DFT results

Compound & Theory & Remark & Valence offset (film less substrate) [eV] & Conduction offset (film less substrate) [eV] \\
\hline
Fm-3m TmN(100) on P63mc ZnO(10-10) & r2SCAN+rVV10 with HSE06 band edges & 4f levels left out & 2.07 & 0.485 \\